Computed values

Crystal & Space group & Method & Im ε_inter at ħω = 3 eV & Im ε_inter at ħω = 5 eV \\
\hline
Tb5Mg24 & I-43m & r2SCAN & 8.6 & 2.6 \\